Calculated properties

orthorhombic CsNd₂CuSe₄ in Cmcm, orthorhombic / r2SCAN / conventional cell volume: 935.7 Å³ / number of atoms in the cell: 32
monoclinic BeAg₂SnTe₄ in C2, monoclinic / r2SCAN / conventional cell volume (16 atoms): 485.0 Å³
α-Sn in Fd-3m / r2SCAN / conventional cell volume: 282.9 Å³ / number of atoms in the cell: 8
orthorhombic PbZrSn₂O₈ in Cmm2, orthorhombic / PBEsol / conventional cell volume: 308.1 Å³ / number of formula units Z: 2